Q: What does r2SCAN+rVV10 give for Rb8H3Cl4F in R-3m?
A: The m* of holes parallel to the (001) plane is 15 m_e.

Task: estimate the r2SCAN+rVV10 result for HgS in Fddd, No. 70.
Answer: effective mass of holes in the b direction 0.17 m_e, effective hole mass parallel to a 1.6 m_e and hole effective mass along the c axis 2.8 m_e

Task: estimate the DFT-r2SCAN result for Sc$_{3}$O$_{3}$Se in R-3, No. 148.
Answer: m* of holes parallel to the (001) plane 2.6 m_e and hole effective mass along the c axis 9.2 m_e

Task: estimate the DFT-r2SCAN result for SrPaS$_{3}$ in Pnma, No. 62.
Answer: effective mass of holes in the b direction 11 m_e and effective hole mass parallel to a 13 m_e